When Ga₂NaKH₈ [R3̄m] is calculated with r2SCAN+rVV10, the volume of the conventional unit cell (hexagonal axes, 36 atoms) is 460.1 Å³ and the volume per atom is 12.78 Å³.

When AlInPd [F4̄3m] is calculated with SevenNet-0 (machine-learned potential), the volume of the conventional unit cell is 240.0 Å³, the number of atoms in the cell is 12 and the volume per atom is 20.00 Å³.